When a vanadium-for-cadmium substitution in tetragonal Cd4TeSe2S (space group I-42m) is calculated with r²SCAN+rVV10 with HSE06 band edges, the unpaired electron count at charge +1 is 2 and the unpaired electron count at charge 0 is 3.

We ran r²SCAN+U on triclinic In2USnBr8 (space group P-1) and found that its average Bader volume of In is 32.8 Å3, its average Bader volume of U is 20.4 Å3, its average Bader volume of Sn is 24.2 Å3 and its average Bader volume of Br is 41.0 Å3.

When orthorhombic Ti5NbIn6 (space group Immm) is calculated with DFT (r2SCAN), the bulk modulus K is 100 GPa.

When Al on Zn's site next to a vacancy of Ga in InGaZnO4 (space group P2/m) (an ordered alloy) is calculated with PBE0 (remark: the host may rearrange around Al_Zn–v_Ga(+1); Al_Zn–v_Ga can rearrange into a lower defect; the host may rearrange around v_Ga(0); v_Ga can rearrange into a lower defect), the pairing energy for Al(Zn)^{+1} + Va(Ga)^{0} ⇌ (Al(Zn)-Va(Ga))^{+1} (positive if bound) is 0.73 eV.

When F(O) in monoclinic bismuth orthoborate (BiBO3) (space group P21/c) (site 4e at 0.17 0.62 0.47, in the growth that favours it most) is calculated with r²SCAN with HSE06 band edges (remark: further charges may be stable), the formation energy in the +1 charge state with the Fermi level at the valence band maximum is -1.01 eV, the formation energy in the 0 charge state with the Fermi level at the valence band maximum is 2.22 eV and the formation energy in the -1 charge state with the Fermi level at the valence band maximum is 5.34 eV.

When tetragonal CsK2Au3 (space group P4/mmm) is calculated with PET-OMat-S (machine-learned potential), the C44 is 7.82 GPa, the ν_VRH is 0.259, the longitudinal wave velocity of the polycrystalline aggregate is 1.913 km/s, the transverse wave speed cT in a polycrystalline solid is 1.091 km/s and the Debye temperature from elastic constants is 110.1 K.

We ran DFT (r2SCAN) on orthorhombic WMo5 (space group Cmmm) and found that its ωp is 7.76 eV, its rms band velocity at the Fermi level is 8.30 ×10⁵ m/s, its ρλ is 7.22 ×10⁻¹⁶ Ω m², its ωp,min is 7.58 eV, its largest principal plasma frequency is 7.91 eV and its ρ0λ along the best axis is 6.88 ×10⁻¹⁶ Ω m².

When monoclinic Pt2Ag2Au3 (space group C2/m) is calculated with DFT (r2SCAN), the free-carrier plasma energy without interband screening is 5.50 eV, the minimum Drude plasma frequency over polarization directions is 5.21 eV, the lowest bulk plasmon energy is 22.87 eV, the −ε′/ε″ (633 nm) is 0.42, the αs (opaque sample) is 34 % and the visible light transmittance of a 10 nm film is 25 %.